With r2SCAN+rVV10, we obtain for Cs4Ag2BiSb in Amm2, no. 38 a me* along c of 0.43 mₑ, a conduction-band effective mass along a of 0.44 mₑ and an electron effective mass along the b axis of 0.58 mₑ.

With r2SCAN+rVV10, we obtain for Na3Ce2USe6 in C2/m, no. 12 an electron effective mass at 4° from the a axis of 0.76 mₑ, an electron m* at 4° relative to the a–b plane normal of 0.78 mₑ and an electron effective mass along the b axis of 0.79 mₑ.

Calculations on Li2VOF4 in Cc, no. 9 with r2SCAN+U yield a me* along c of 1.6 mₑ and an electron effective mass along the b axis of 16 mₑ.

With r2SCAN+U, we obtain for Sr2CoIrO6 in P-1, no. 2 an electron effective mass at 17° from [101] of 2.4 mₑ, an electron effective mass at 30° from the normal to the ac plane of 2.8 mₑ and an electron effective mass at 2° from [11−1] of 6.9 mₑ.

Calculations on Fr5AuO2Te in P4/mmm, no. 123 with r2SCAN+rVV10 yield an ab-plane effective electron mass of 0.61 mₑ and a me* along c of 0.36 mₑ.

Calculations on KNiAu3(CN)6 in P312 with DFT (r2SCAN) yield an ab-plane effective electron mass of 0.27 mₑ and a me* along c of 1.6 mₑ.

With r2SCAN+rVV10, we obtain for CsRb3Te2 in P-4m2 an ab-plane effective electron mass of 0.32 mₑ and a me* along c of 0.33 mₑ.

Calculations on Ra2LaMoO6 in C2/m, no. 12 with r2SCAN+U yield an electron effective mass along the b axis of 0.71 mₑ, a conduction-band effective mass along a of 0.72 mₑ and an out-of-plane (⊥ ab) electron effective mass m* of 13 mₑ.

With DFT (r2SCAN), we obtain for CuRhSnS4 in Imma, no. 74 an electron effective mass along the b axis of 0.45 mₑ, a conduction-band effective mass along a of 0.50 mₑ and a me* along c of 0.53 mₑ.

Calculations on SrFeOS in P21/m, no. 11 with DFT (r2SCAN) yield an electron effective mass along the b axis of 1.0 mₑ, a me* at 2° from c of 1.2 mₑ and a me* at 2° from the (100) plane normal of 5.2 mₑ.

With DFT (r2SCAN), we obtain for MgZrO3 (magnesium zirconium trioxide) in Pnma, no. 62 an electron effective mass along the b axis of 1.1 mₑ, a conduction-band effective mass along a of 1.5 mₑ and a me* along c of 1.6 mₑ.

With r2SCAN+rVV10, we obtain for ZrS2Br2 in P-1 a me* at 9° from c of 1.9 mₑ, an electron effective mass at 10° from [1−10] of 4.6 mₑ and an electron effective mass at 11° from [11−1] of 26 mₑ.

With r2SCAN+rVV10, we obtain for FrCrP2S7 in C2 an electron effective mass along the b axis of 2.3 mₑ and a me* at 9° from the (100) plane normal of 16 mₑ.

With r2SCAN+rVV10, we obtain for TlAgPuTe3 in Cmcm, no. 63 a me* along c of 2.1 mₑ, a conduction-band effective mass along a of 3.4 mₑ and an electron effective mass along the b axis of 9.0 mₑ.

With DFT (r2SCAN), we obtain for BaPd(SO4)2 in C2/m, no. 12 an electron effective mass along the b axis of 0.93 mₑ.

With DFT (r2SCAN), we obtain for NaSm3Ti2Sb2O14 in C2/m, no. 12 a me* at 14° from the (100) plane normal of 1.8 mₑ, an electron effective mass along the b axis of 2.1 mₑ and a me* at 14° from c of 2.9 mₑ.